First-principles data

1. Rb4MgF6 (R-3c): r²SCAN phonon entropy at 50 K 48 J/(mol K), phonon entropy at 100 K 132 J/(mol K), phonon entropy at 200 K 270 J/(mol K), phonon entropy at 298 K 365 J/(mol K), phonon entropy at 600 K 549 J/(mol K), phonon entropy at 1000 K 686 J/(mol K)
2. YTiO3 (Cc): r²SCAN+U phonon entropy at 50 K 4.0 J/(mol K), phonon entropy at 100 K 18.5 J/(mol K), phonon entropy at 200 K 57.0 J/(mol K), phonon entropy at 298 K 92.0 J/(mol K), phonon entropy at 600 K 168.0 J/(mol K), phonon entropy at 1000 K 229.0 J/(mol K)
3. skutterudite CoSb₃: r²SCAN phonon entropy at 50 K 13.6 J/(mol K), phonon entropy at 100 K 46.4 J/(mol K), phonon entropy at 200 K 100.4 J/(mol K), phonon entropy at 298 K 137.2 J/(mol K), phonon entropy at 600 K 204.8 J/(mol K), phonon entropy at 1000 K 255.2 J/(mol K); vs experiment: standard entropy = 38.7 cal/(mol K) (298 K)
4. SrCa₂F₆ (I4/mmm): r²SCAN phonon entropy at 50 K 9.9 J/(mol K), phonon entropy at 100 K 49.5 J/(mol K), phonon entropy at 200 K 144.9 J/(mol K), phonon entropy at 298 K 219.6 J/(mol K), phonon entropy at 600 K 366.3 J/(mol K), phonon entropy at 1000 K 478.8 J/(mol K)